{"compound": "amorphous GeO (atomic ratio Ge:O = 33.3:66.7)", "system": "rhodium-on-germanium substitution (Rh(Ge)), site average", "method": "hybrid DFT (HSE06)", "remark": "this method missed its lab check; a learned potential made the glass", "vertical level above valence band (charge -1 to 0) [eV]": 2.15, "vertical level below conduction band (charge -1 to 0) [eV]": 3.08, "vertical level above valence band (charge -2 to -1) [eV]": 3.64, "vertical level below conduction band (charge -2 to -1) [eV]": 1.58}